First-principles data

Within r²SCAN+rVV10, CaTeBrF [P21/m] is found to have a volume of the unit cell (Z = 2) of 192.4 Å³. Within DFT-PBEsol, AuGaTe$_2$ [I-42d] is found to have a conventional cell volume of 472.6 Å³ and a number of atoms in the cell of 16. Within DFT-PBEsol, Sn$_2$C [Imma] is found to have a volume of the conventional unit cell (Z = 4) of 244.1 Å³ and a volume per atom of 20.34 Å³. ScAs (scandium arsenide) [Cmcm] was studied in DFT-r2SCAN, where its unit-cell volume (Z = 8) equals 334.6 Å³ and its volume per atom equals 20.91 Å³.